## CsLiThSe3 (Cmcm)
r2SCAN+rVV10 results
effective hole mass parallel to a: 1.4 m0
hole mass parallel to the c-axis: 1.9 m0
mh* along b: 2.0 m0

## CsCl-type TiCo, strained +4.5% in shear between [001] and [110]
PET-OMat-S (machine-learned potential) results
lowest Γ-point phonon frequency excluding acoustic modes (imaginary reported as negative): 206.7 cm^-1

## C13H10N4O5 (No. 5)
MACE-MPA-0+D3(BJ) (machine-learned potential) results
E_form: -0.29 eV per atom

## Ba3CeZrS6 (barium cerium zirconium sulfide) (No. 167), at T = 300 K
r2SCAN+rVV10 results
lattice thermal conductivity κL of an individual 100 nm crystallite along the a axis: 1.1 W m⁻¹ K⁻¹
intragranular κ_lat along the b axis (grain size 100 nm): 1.1 W m⁻¹ K⁻¹
lattice thermal conductivity along the c axis within a single 100 nm grain: 1.8 W m⁻¹ K⁻¹

## ordered CdSe0.25S0.75 (No. 31), native selenium interstitial (Se_i), Δμ at the growth limit of lowest defect ΔHf
r2SCAN+rVV10 with HSE06 band edges results
energy of formation for net charge +3 with the electron chemical potential at the VBM: 1.47 eV
energy of formation for net charge +2 with the electron chemical potential at the VBM: 0.67 eV
energy of formation for net charge +1 with the electron chemical potential at the VBM: 0.93 eV
energy of formation for net charge 0 with the electron chemical potential at the VBM: 1.54 eV
energy of formation for net charge -1 with the electron chemical potential at the VBM: 4.30 eV
energy of formation for net charge -2 with the electron chemical potential at the VBM: 6.33 eV

## Na2HgSnI6 (sodium mercury tin iodide) (No. 146)
r2SCAN+rVV10 results
distance between the nearest mercury and iodine atoms: 2.74 angstrom
distance between the nearest tin and iodine atoms: 2.97 angstrom
distance between the nearest sodium and iodine atoms: 3.10 angstrom

## NaCaSiO3(OH) (No. 4), nitrogen replacing oxygen (NO), 2a position with (x, y, z) = (0.29, 0.69, 0.29)
DD-RSH-CAM results
remark: further charges may be stable
acceptor level (−/0) above Ev: 4.15 eV
acceptor level (−/0) below Ec: 4.62 eV

## Cd2OSe (I-42d), F on Se's site
HSE06 results
donor level (0/+) above Ev: 0.84 eV
donor level (0/+) below Ec: 0.00 eV

## MgMnSc2O6 (R-3)
r2SCAN+U results
calculated bandgap: 2.92 eV

## cubic indium oxide, complex of gallium replacing indium and a vacancy on the indium sublattice (GaIn–VIn)
r2SCAN results
remark: the host may rearrange around Ga_In–v_In(+1); the host may rearrange around v_In(+1)
binding energy of the complex (positive if bound) for Ga_In (q = 0) + V_In (q = +1) -> (Ga_In–V_In) (q = +1): 0.41 eV

## bismuth oxyfluoride (BiOF) (No. 91)
DD-RSH-CAM with spin-orbit coupling results
calculated bandgap: 5.61 eV
experiment: BiOF (P4/nmm): band gap 3.6 eV (direct)

## ScTiAl6 intermetallic (No. 225)
PET-OMAD-S (machine-learned potential) results
isotropic aggregate VS: 4.347 km s⁻¹
Debye temperature from elastic constants: 567.9 K

## glassy Si0.86Ta0.14O1.86N0.14
a learned potential results
mass density: 2.954 g cm⁻³
atomic number density: 65.702 atoms/nm³
cation coordination number (average): 4.126

## TbFe2B2 (I4/mmm)
r2SCAN results
terbium 5d occupation number per atom: 2.1
occupied Tb 5d band center relative to the Fermi level: -3.27 eV
iron 3d occupation number per atom: 6.7
occupied Fe 3d band center relative to the Fermi level: -2.73 eV
boron 2p occupation number per atom: 2.6
occupied B 2p band center relative to the Fermi level: -3.22 eV

## copper(I) tetrabromoaluminate (CuAlBr4) (No. 82)
r2SCAN results
E_form: -1.12 eV per atom

## BaMgSiSn2 (No. 119)
HSE06 results
mean density of states in a window of roughly ±0.2 eV centred on EF: 0.292 states/eV per atom
modulus of rigidity (Hill average): 12.03 GPa
VRH-averaged elastic modulus E: 32.94 GPa
C11: 69.51 GPa
C12: 18.58 GPa
C13: 36.01 GPa

## indium monosulfide (InS) (No. 58), nickel replacing sulfur (NiS), 1 of 16 replaced
DD-RSH-CAM results
calculated largest energy gap near the Fermi level: 2.089 eV
calculated gap between the highest occupied and lowest unoccupied levels: 2.089 eV
experiment: undoped InS (orthorhombic, Pnnm): band gap 2.07 eV (4.2 K)

## Sc2SnTe4 (scandium tin telluride) (No. 12)
HSE06 + SOC results
thermoelectric power of the undoped crystal at 300 K: -126 μV K⁻¹
thermoelectric power of the undoped crystal at 600 K: -82 μV K⁻¹
thermoelectric power of the undoped crystal at 900 K: -59 μV K⁻¹

## Cs2Pd2Au (R-3m)
r2SCAN+rVV10 results
ε2 at 0.5 eV excluding the intraband (Drude) term: 5.8
ε2 at 0.75 eV excluding the intraband (Drude) term: 9.6
ε2 at 1 eV excluding the intraband (Drude) term: 8.6
ε2 at 1.25 eV excluding the intraband (Drude) term: 7.1
ε2 at 1.5 eV excluding the intraband (Drude) term: 6.1
ε2 at 2 eV excluding the intraband (Drude) term: 4.2

## BaCuSb (I41md)
HSE06 results
calculated bandgap: 0.78 eV

## Y8AsP3Te4 (No. 166)
r2SCAN+rVV10 results
N(EF) including spin-orbit coupling: 0.39 per eV per atom

## C16H18N2S2 (P21/c)
r2SCAN+rVV10 results
average partial charge on carbon by Bader partitioning: 0.08 e
average partial charge on hydrogen by Bader partitioning: 0.04 e
average partial charge on nitrogen by Bader partitioning: -1.25 e
average partial charge on sulfur by Bader partitioning: 0.28 e

## Th3AsN3 (No. 148)
r2SCAN shifted to the HSE06 gap results
refractive index at 589 nm (E ⊥ c): 3.02
n (E ∥ c, λ = 589 nm): 3.20

## Ti3Ga2Al intermetallic (No. 65)
r2SCAN results
reflectivity for light of wavelength 450 nm: 48 %
reflectivity for light of wavelength 550 nm: 47 %
reflectivity for light of wavelength 633 nm: 49 %
reflectivity for light of wavelength 650 nm: 50 %

## zirconium trisulfide (ZrS3) (No. 63), (170) face, S-terminated, with S, S, Zr, S and Zr beneath
r2SCAN+rVV10 results
surface formation energy: 0.29 J m-2

## Pt5InAs (platinum indium arsenide) (No. 123)
G0W0@HSE06 with spin-orbit coupling results
signed inversion gap at the G0W0 level (negative when bands are inverted): -2.67 eV
G0W0 class margin: 1.04 eV

## FeGa2Si (iron gallium silicide) (No. 194), (0001)-plane biaxial strain: -1.2%
HISS results
lowest Γ-point phonon frequency excluding acoustic modes (imaginary reported as negative): 112.0 cm^-1

## Mg5AuIn (P4/mmm)
r2SCAN results
remark: metallic, and in good metals electrons carry most of the heat
B/G: 1.70
longitudinal sound velocity: 4.46 km s⁻¹
shear wave velocity: 2.56 km s⁻¹
Debye sound velocity vD: 2.84 km s⁻¹
ΘD: 304 K
minimum phonon thermal conductivity: 0.69 W m⁻¹ K⁻¹

## NaSr3SbO6 (No. 167)
r2SCAN results
rms vibrational amplitude of oxygen in the c direction at 298 K: 0.081 angstrom
O RMS displacement ⊥ c at 298 K: 0.088 angstrom

## Mg2NiAu (Fm-3m)
r2SCAN results
ρ: 8.108 g cm⁻³
⟨dNN⟩: 2.725 angstrom
unit cell dimension a: 6.293 angstrom
average of the 8 shortest interatomic distances from the Au site: 2.725 angstrom

## In2Si (indium silicide) (No. 12)
LDA results
mean density of states in a window of roughly ±0.2 eV centred on EF: 0.383 states/eV per atom

## ordered Mg0.75Zn0.25Te (No. 215)
r2SCAN and r2SCAN+rVV10 results
remark: signs depend on the cell's orientation
Pockels coefficient r41: -1.87 pm/V